First-principles data

double perovskite La₂ZnPtO₆, Mg_La center, Δμ at the growth limit of lowest defect ΔHf
functional: r²SCAN with HSE06 band edges
remark: further charges may be stable
E_f(q = 0, EF = E_VBM): 2.71 eV
E_f(q = -1, EF = E_VBM): 3.13 eV

Cu3Nb2O8 [P-1]
functional: r²SCAN shifted to the HSE06 gap
photon energy hν at the 1 per micron onset of direct absorption: 3.45 eV
calculated absorption threshold measured from the band-gap energy: 0.19 eV
photon energy hν at the 10 per micron onset of direct absorption: 3.78 eV
direct absorption coefficient at 589 nm: 0.00 per μm
ideal solar conversion efficiency of a 0.5 micron thick PV cell without phonon-assisted absorption: 1.5 %

YMg₉Ag₃ [C2/m, monoclinic]
functional: DFT-r2SCAN
ΔEf: -0.14 eV/atom

V₃WMo [C2/m, monoclinic]
functional: DFT-r2SCAN
rigidity modulus: 45.8 GPa
E-modulus: 129 GPa
lateral contraction ratio ν: 0.41
crystallographic density Dx: 10.1 g/cm^3
bulk modulus: 231 GPa
elastic anisotropy index Aᵁ: 2.4

Na₂Li₂PtO₄ [C2/m, monoclinic]
functional: DFT-r2SCAN
hull distance: 64 meV per atom
E_coh per atom: 3.97 eV/atom
crystallographic density Dx: 5.52 g/cm^3
E_form (SOC): -1.497 eV/atom

K2Li2SiO4 [P-1]
functional: r²SCAN+SOC
valence-band spin splitting Δv: 0.00 meV
α (VB spin splitting): 0.00 eV Å
spin splitting ΔCB: 0.00 meV
k-linear conduction-band spin-splitting coefficient: 0.00 eV Å

enargite-type Cu₃SbS₄, Cu_Sb center, Δμ at the growth limit of lowest defect ΔHf
functional: r²SCAN with HSE06 band edges
remark: Its formation energy is below zero at every Fermi level, so either the crystal takes up this defect in bulk, or a competing phase that would limit it isn't listed
midgap formation energy: -0.11 eV

TiCoNiGe [I4̄m2, tetragonal]
functional: DFT-r2SCAN
interband ε2 at 0.5 eV: 22
interband ε2 at 0.75 eV: 22
interband ε2 at 1 eV: 22
interband ε2 at 1.25 eV: 21
interband ε2 at 1.5 eV: 23
interband ε2 at 2 eV: 23

TlPO₄·H₂O [P1̄, triclinic]
functional: DFT-r2SCAN
H–O nearest-neighbor distance: 0.98 Å
P–O nearest-neighbor distance: 1.53 Å
Tl–O nearest-neighbor distance: 2.16 Å

CaB2O4 [Pbcn], electrons
functional: HSE06+SOC
peak thermoelectric power factor per relaxation time at 300 K: 3.1 ×10¹⁰ W/(m K² s)
peak thermoelectric power factor per relaxation time at 600 K: 9.0 ×10¹⁰ W/(m K² s)
peak thermoelectric power factor per relaxation time at 900 K: 16 ×10¹⁰ W/(m K² s)

ordered AgAlTe₁.₅S₀.₅ [C2, monoclinic]
functional: r²SCAN and r²SCAN+rVV10
remark: signs depend on the cell's orientation
electronic contribution to the electro-optic coefficient r43: -1.72 pm/V
electronic contribution to the electro-optic coefficient r63: -1.60 pm/V
electronic contribution to the electro-optic coefficient r12: 1.25 pm/V
electronic contribution to the electro-optic coefficient r32: -1.72 pm/V
electronic contribution to the electro-optic coefficient r52: -1.60 pm/V
electronic contribution to the electro-optic coefficient r41: -1.53 pm/V

chalcopyrite copper gallium sulfide (110) surface, outermost layer CuGaS₂, subsurface CuGaS₂
functional: DFT-r2SCAN
surface formation energy: 0.55 J m⁻²